Computed values

Q: What does r²SCAN+U give for LiGaNpCl6 (space group No. 102)?
A: The spin splitting between the valence band edges is 0.01 eV and the absolute difference between majority- and minority-spin CBM energies is 0.72 eV.

Q: What does r²SCAN+U give for Sr5Cr3O12F (space group P21)?
A: The spin splitting between the valence band edges is 2.37 eV and the absolute difference between majority- and minority-spin CBM energies is 0.88 eV.

Task: estimate the r²SCAN result for EuSnSi3O9 (space group No. 188).
Answer: spin splitting between the valence band edges 4.32 eV and absolute difference between majority- and minority-spin CBM energies 0.11 eV

Q: What does r²SCAN+U give for MnCrTi3(PO4)6 (space group No. 1)?
A: The spin splitting between the valence band edges is 0.16 eV and the absolute difference between majority- and minority-spin CBM energies is 2.00 eV.